Simulation summary

[r2SCAN+rVV10] Sr5Ge2N6 (C2/c): total spin moment = 0.00 μB/formula unit
[r2SCAN+rVV10] rhombohedral K3Au3Sb2 (No. 166): magnetic moment per formula unit = 0.00 μB
[SOGGA11] hexagonal VCu3 (No. 194) (remark: not the ground state): total magnetic moment per formula unit = 1.69 μB
[r2SCAN] tetragonal Ta7Sb2O (No. 139): magnetic moment = 0.00 μB per formula unit
[PBEsol] AgRhCo (Pmm2) (remark: another spin order may be lower): magnetic moment per formula unit = 2.44 μB
[PBE] tetragonal Nb5Co4P4 (No. 87): magnetic moment per formula unit = 0.00 μB
[r2SCAN] HgTa2O6 (Pbcn): total moment μ_tot = 0.00 μB per formula unit
[PBE] TbFeSi2 (Cmcm) (remark: 4f moments left out): magnetic moment per formula unit = 0.00 μB
[r2SCAN+rVV10] trigonal BaZn2As2 (No. 164): total magnetic moment = 0.00 μB per formula unit
[r2SCAN] epsilon-diiron nitride (No. 162) (remark: the magnetic order is undecided): total magnetic moment per formula unit = 1.9 μB
[B3LYP] CsCl-type cobalt monoaluminide (remark: in its own antiferromagnetic order): total spin moment = 0.00 μB/formula unit
[LDA] MnFeTe2 (P-4m2) (remark: other calculations of this phase find no net moment): total magnetic moment per formula unit = 3.96 μB
[HSEsol] InOCl (Pmmn): magnetic moment = 0.00 μB/formula unit
[r2SCAN+rVV10] triclinic Hg3SnF6 (No. 2): magnetic moment per formula unit = 0.00 μB
[r2SCAN] hexagonal potassium tetrasilicate (K2Si4O9) (No. 176): net moment per formula unit = 0.00 μB
[PBEsol] MoAg6 (Fm-3m) (remark: doubtful; another spin order may be lower): magnetic moment per formula unit = 4.05 μB
[r2SCAN+U] cubic Mn3NF3 (No. 221): net moment per formula unit = 0.00 μB
[r2SCAN+rVV10] orthorhombic Na2Ni3Se4 (No. 70): magnetic moment per formula unit = 0.00 μB
[r2SCAN+D4] HfSeS (P3m1): magnetic moment = 0.00 μB per formula unit
[r2SCAN] CsCl-type potassium fluoride: net magnetic moment = 0.00 μB/formula unit
[r2SCAN] monoclinic Ti2Cr2C3 (No. 12): magnetic moment = 0.00 μB per formula unit
[optB86b-vdW] Mg2FePN4 (Fmm2): magnetic moment per formula unit = 0.00 μB
[HISS] trigonal HfZrFe4 (No. 164) (remark: another spin order may be lower): net magnetic moment = 8.00 μB per formula unit
[rev-vdW-DF2] tetragonal CrAu2 (No. 139): total magnetic moment = 0.00 μB per formula unit